Calculated properties

With hybrid DFT (HSE06), we obtain for GeTe2 (I-42d) a computed VBM–CBM gap of 0.79 eV. Experimentally, GeTe2 (cubic) has an optical gap of 0.7 eV (film, annealed at 200 °C, crystallised, some Te-Te bonds, Tauc plot).